Computed values

At the LDA (VWN) level, SnZn2Se4 (I-4, No. 82) (pressurized to 6 GPa) shows a calculated E_gap of 0.77 eV. According to r2SCAN+rVV10, TlCl2 (I41/a) has a calculated E_gap of 2.27 eV. At the HSEsol level, BiPd2(10-10) surface (P-62m, No. 189) (20.0 Å thin film) shows a calculated E_gap of 0.00 eV. Measurements on bulk BiPd2 (phase not stated) find a band gap of 0 eV (a metal, no gap). According to r²SCAN, Pd6Ca5Si6 (Im-3m, No. 229) has a calculated E_gap of 0.00 eV. At the HSE level, ordered Ni2Si0.5Ge0.5 (Pmn2_1, No. 31) shows a calculated E_gap of 0.00 eV. At the HSE level, Ir4Cu3O12 (Im-3, No. 204) shows a calculated E_gap of 0.00 eV. According to PBEsol+DMFT, Ir3Co4 (R3m) (+2% uniaxial strain along [1-100]) has a calculated E_gap of 0.00 eV. According to r2SCANh, cadmium sulphide (R3m, No. 160) has a calculated E_gap of 2.17 eV. Experimentally, CdS (phase not stated) has a band gap of 2.4 eV (bulk macrocrystals).